formula  symmetry  theory  transition temperature T_c calculated with μ* set to 0.10 [K]  transition temperature T_c calculated with μ* set to 0.16 [K]
Zr2NiP2 (zirconium nickel phosphide)  P63/mmc  r²SCAN  0.00  0.00